Calculated properties

formula	space group	system	functional	remark	result
Sr2Zn3CdO6	C2	at the lattice parameters of Ba2Zn3CdO6	DFT-HSE06	-	min. optical phonon freq. at Γ (imag. as negative) -80.03 cm-1
Ta2CSb	P6_3/mmc	-	DFT-r2SCAN	-	min. optical phonon freq. at Γ (imag. as negative) 64.28 cm-1
RhCu2Ga	P4/mmm	+3% uniaxial strain along [110]	DFT-PBEsol	-	min. optical phonon freq. at Γ (imag. as negative) 144.7 cm-1
wurtzite indium nitride	P6_3mc	applied [1-100]–[0001] shear of +3%	DFT-PBEsol	-	min. optical phonon freq. at Γ (imag. as negative) 83.52 cm-1
InAl3P2Sb2	Cm	applied [010]–[001] shear of +1.5%	DFT-HSE06	-	min. optical phonon freq. at Γ (imag. as negative) 49.55 cm-1
K2NaLiZn2S4	C222	-	DFT-PBEsol	-	min. optical phonon freq. at Γ (imag. as negative) 65.28 cm-1; relative permittivity εr (electronic contribution, averaged over directions) 4.593; polarization-averaged long-wavelength refractive index 2.143
B3N2P	I-4m2	under 9 GPa	DFT-PBEsol	-	min. optical phonon freq. at Γ (imag. as negative) 349.3 cm-1
Mg2Hg2ZnS5	R3m	-1.5% (11-20) biaxial strain	DFT-r2SCAN	-	min. optical phonon freq. at Γ (imag. as negative) 16.84 cm-1
HfNiP	P-6m2	-2.4% (0001) biaxial strain	DFT-PBEsol	-	min. optical phonon freq. at Γ (imag. as negative) 136.6 cm-1
Pd4CuIn3	P4/mmm	-	DFT-PBEsol	-	min. optical phonon freq. at Γ (imag. as negative) 57.86 cm-1; ρab (phonon-limited, 300 K) 8.559 μΩ cm; ρph(300 K) along c 10.36 μΩ cm; dimensionless electron–phonon coupling λel-ph 0.327; mean free path of electrons at 300 K 13.61 nm
FeRh3Al2	P4/mmm	uniaxially strained by +3% along [100], zero transverse strain	DFT-PBEsol	-	min. optical phonon freq. at Γ (imag. as negative) 110.7 cm-1
Ca2MnO3	Immm	on the lattice of Ca2CuO3	DFT-r2SCAN	-	min. optical phonon freq. at Γ (imag. as negative) 180.4 cm-1
ZrTe2S6	C2/m	biaxially strained by -3% in the (001) plane, cell otherwise fixed	PET-OMat-S+D3(BJ) (machine-learned potential)	-	min. optical phonon freq. at Γ (imag. as negative) 51.11 cm-1
IrCo2PtAl4	R-3m	-	MACE-MPA-0 (machine-learned potential)	-	min. optical phonon freq. at Γ (imag. as negative) 81.99 cm-1
ZnPb4Se2Te3	I-4m2	on the lattice of ZnHg4Se2Te3	MACE-MPA-0 (machine-learned potential)	-	min. optical phonon freq. at Γ (imag. as negative) -53.05 cm-1
beta-MoNi4	-	-	SevenNet-0 (machine-learned potential)	-	min. optical phonon freq. at Γ (imag. as negative) 162.2 cm-1
ZrRuSn	P-62m	-	PET-OMat-S (machine-learned potential)	-	min. optical phonon freq. at Γ (imag. as negative) 94.88 cm-1
MgAu2Ga	Fm-3m	-	DFT (LDA)	-	min. optical phonon freq. at Γ (imag. as negative) 71.09 cm-1
Co4CuAgAl2	Cmmm	+4.5% (001) biaxial strain	EAM (force field)	-	min. optical phonon freq. at Γ (imag. as negative) 51.56 cm-1
HfSiS4	I4_1/amd	-	r2SCAN+D3(BJ)	-	min. optical phonon freq. at Γ (imag. as negative) -54.52 cm-1; relative permittivity εr (electronic contribution, averaged over directions) 7.582; polarization-averaged long-wavelength refractive index 2.753; refractive index difference ne − no 0.232
Sn5S2Se3	R-3m	-	DFT-r2SCAN	-	min. optical phonon freq. at Γ (imag. as negative) -65.16 cm-1
CaY2Pt3	P4/mmm	-	MACE-MPA-0 (machine-learned potential)	-	min. optical phonon freq. at Γ (imag. as negative) 46.14 cm-1
CdSnGeZnO4	Pm	-	DFT-r2SCAN	-	min. optical phonon freq. at Γ (imag. as negative) 55.58 cm-1; relative permittivity εr (electronic contribution, averaged over directions) 7.576; polarization-averaged long-wavelength refractive index 2.752
NbSnS2Se2	P-6m2	-	rVV10	-	min. optical phonon freq. at Γ (imag. as negative) 15.74 cm-1
InGa5Sb6	P3m1	-3% biaxial strain in the (10-10) plane	PET-OMat-S (machine-learned potential)	-	min. optical phonon freq. at Γ (imag. as negative) 23.57 cm-1
CaCo3SnGe	P-6m2	at the lattice parameters of CaRh3SnGe	PET-OMat-S (machine-learned potential)	-	min. optical phonon freq. at Γ (imag. as negative) 21.59 cm-1
MnCu4In	F-43m	+3% uniaxial strain along [110], other dimensions held	PET-OMat-S (machine-learned potential)	-	min. optical phonon freq. at Γ (imag. as negative) 61.41 cm-1
MgCd3SeTe3	P3m1	uniaxially strained by +1.5% along [11-20]	DFT-HSE06	-	min. optical phonon freq. at Γ (imag. as negative) 25.94 cm-1
Mn2Pt3	I4/mmm	-	DFT-r2SCAN	not the ground state	min. optical phonon freq. at Γ (imag. as negative) 68.96 cm-1
Cd2Mg3SSe4	R3m	-	DFT-PBEsol	-	min. optical phonon freq. at Γ (imag. as negative) 26.16 cm-1
Na2SnGeCl6	R3	uniaxially strained by -0.5% along [1-100]	DFT-r2SCAN	-	min. optical phonon freq. at Γ (imag. as negative) 41.72 cm-1; relative permittivity εr (electronic contribution, averaged over directions) 2.825; polarization-averaged long-wavelength refractive index 1.681
CZTS (Cu2ZnSnS4)	I-4	uniaxially strained by +2% along [001]	SevenNet-l3i5 (machine-learned potential)	-	min. optical phonon freq. at Γ (imag. as negative) 70.15 cm-1